{"compound": "trigonal Al3As2Sb", "space_group": "P3m1", "method": "PBE", "cell volume [Å³]": 153.8, "number of formula units Z": 1}
{"compound": "hexagonal CsPd3Pb5", "space_group": "P6/mmm", "method": "r²SCAN", "unit cell volume (Z = 1) [Å³]": 271.1}
{"compound": "tetragonal ordered Sn0.5Si0.5O2", "space_group": "I-4", "method": "LDA", "unit cell volume (12 atoms) [Å³]": 190.8}
{"compound": "Hf3Ir2PdAl3", "space_group": "P-62m", "method": "r²SCAN", "unit cell volume (Z = 1) [Å³]": 153.4}
{"compound": "orthorhombic PdNiGeSi", "space_group": "Pmc21", "method": "PBE", "unit cell volume (Z = 2) [Å³]": 115.2, "volume per atom [Å³]": 14.40}
{"compound": "orthorhombic Ni5Al6", "space_group": "Immm", "method": "LDA", "unit-cell volume [Å³]": 267.0, "number of formula units Z": 2}
{"compound": "tetragonal Cs2HgF4", "space_group": "I4/mmm", "method": "r²SCAN", "volume of the unit cell (Z = 2) [Å³]": 312.9}
{"compound": "Pd4Ag5Sn3", "space_group": "P3m1", "method": "MACE-MPA-0 (machine-learned potential)", "conventional cell volume [Å³]": 216.1, "number of formula units Z": 1}
{"compound": "tetragonal TaAl8", "space_group": "I4/mmm", "method": "SevenNet-0 (machine-learned potential)", "cell volume [Å³]": 290.2, "number of atoms in the cell": 18}
{"compound": "monoclinic Sr2FeOsO6", "space_group": "P21/c", "method": "r²SCAN", "unit-cell volume [Å³]": 243.2, "number of formula units Z": 2}
{"compound": "CuPS", "space_group": "Pnma", "method": "r²SCAN", "unit cell volume (12 atoms) [Å³]": 207.6}
{"compound": "rhombohedral ordered SnS1.5Te0.5", "space_group": "R-3m", "method": "PBEsol", "cell volume V (hexagonal axes, 36 atoms) [Å³]": 918.1, "volume per atom [Å³]": 25.50}
{"compound": "monoclinic Sc2BN3", "space_group": "C2/m", "method": "PET-OMat-S (machine-learned potential)", "unit cell volume (Z = 4) [Å³]": 254.8}
{"compound": "Sc2InGaO6", "space_group": "P-3m1", "method": "PBEsol", "conventional cell volume [Å³]": 121.2, "number of atoms in the cell": 10, "volume per atom [Å³]": 12.12}
{"compound": "monoclinic Zr4Sc2C3", "space_group": "C2/m", "method": "r²SCAN", "volume of the conventional unit cell (18 atoms) [Å³]": 312.8}
{"compound": "Mg2Cd", "space_group": "C2/c", "method": "LDA", "volume of the conventional unit cell (12 atoms) [Å³]": 241.5}
{"compound": "triclinic CaSn(CO3)2", "space_group": "P1", "method": "HSE06", "volume of the conventional unit cell (Z = 1) [Å³]": 129.8}
{"compound": "triclinic Tl3SiTe3", "space_group": "P-1", "method": "r2SCAN+rVV10", "cell volume (28 atoms) [Å³]": 933.2}
{"compound": "SrSnAs2", "space_group": "P2/m", "method": "r2SCAN+rVV10", "conventional cell volume [Å³]": 234.4, "number of atoms in the cell": 8}
{"compound": "trigonal Hg2Be2SeTe3", "space_group": "P3m1", "method": "r2SCAN-L", "unit cell volume [Å³]": 221.0, "number of formula units Z": 1, "volume per atom [Å³]": 27.62}
{"compound": "tetragonal CaMgPd2Zn", "space_group": "I-4m2", "method": "PET-MAD-S 1.6 (machine-learned potential)", "volume of the unit cell [Å³]": 195.4, "number of formula units Z": 2, "volume per atom [Å³]": 19.54}
{"compound": "orthorhombic copper germanium sulfide", "space_group": "Imm2", "method": "PBEsol", "volume of the conventional unit cell (12 atoms) [Å³]": 215.4}
{"compound": "monoclinic Mg2PtAuGa", "space_group": "C2/c", "method": "PET-OMat-S (machine-learned potential)", "cell volume V (20 atoms) [Å³]": 371.9}
{"compound": "orthorhombic MoPt", "space_group": "Pmma", "method": "PBEsol", "volume of the conventional unit cell (4 atoms) [Å³]": 59.50}